| Compound | Symmetry | Case | Method | Remark | Result |
|---|---|---|---|---|---|
| Hf3ZrO2S2 | P3m1 | - | HSE06 hybrid DFT | doubtful: it includes the strain energy of another functional's geometry | formation energy -1.78 eV/atom |
| brown phase BaNd₂CuO₅ | - | - | B3LYP | 4f levels left out | calculated minimum direct band gap 4.27 eV |
| Na₃PTe₄ | I4̄3m | - | r2SCAN+rVV10 | - | formation energy -0.61 eV/atom |
| SmCu₂Si₂ | I4/mmm | - | r2SCAN meta-GGA | - | first-neighbor distance r(Si–Si) 2.38 Å; minimum copper–silicon bond distance d_min 2.39 Å; minimum samarium–silicon bond distance d_min 3.08 Å |
| La₆Zn₅Sn | Cmmm | - | r2SCAN meta-GGA | - | electric field gradient Vzz at Sn -2.26 ×10²¹ V/m²; tin electric field gradient (EFG) asymmetry parameter 0.50 |
| Nd₂Mo₂O₇ | I4₁/a | - | r2SCAN+U | - | mean on-site interatomic force constant (IFC) for Nd 200 N/m; mean on-site interatomic force constant (IFC) for Mo 389 N/m; mean on-site interatomic force constant (IFC) for O 183 N/m |
| Sc₄Sb₃Se(0 1 0) surface | Cmmm | - | r2SCAN meta-GGA | - | E_surf 0.56 J/m2 |
| Y5ScIn6 | Immm | - | r2SCAN meta-GGA | - | Re(ε) at 633 nm -2.5; imaginary part of the relative permittivity at 633 nm 25 |
| Ca₃AsN | Pnma | vanadium incorporated on the calcium sublattice, crystallographic site 4c, frac. coords. [0.01, 0.25, 0.04] | r2SCAN with HSE06 band edges | - | E_CBM - E(3+/2+) 1.60 eV; E(2+/+) - E_VBM 0.89 eV; E_CBM - E(2+/+) 0.81 eV; E(+/0) - E_VBM 1.31 eV; donor ionization energy (+/0) 0.39 eV |
| Pb₂CdSn₂S₅ | R3̄m | - | r2SCAN+rVV10 | - | V/N 24.1 Å3/atom |
| YTiF₆ | Immm | - | r2SCAN+U and HSE06 | - | strongest IR peak position 490 1/cm; intensity of the strongest IR band 941 km/mol; sum of IR intensities 3456 km/mol; maximum polar-mode LO frequency ωLO 655 1/cm |
| LaMg₂Au₂Zn₂ | R3̄m | - | r2SCAN meta-GGA | - | hyperbolic window width 0.00 eV; mean imaginary part of the interband dielectric function from 800 to 2500 nm 30 |